DFT (r2SCAN) gives monoclinic Cm(OH)$_2$Br in #11 a total magnetization of 0.00 μB per formula unit.
DFT (r2SCAN) predicts that Cu2CmO4 in I41/a has a total magnetization of 0.00 μB per formula unit.
DFT (r2SCAN) predicts that rhombohedral La$_6$CmO$_{12}$ in #148 has a total magnetization of 4 μB per formula unit and a μ$_{0M}$ of 0.15 T.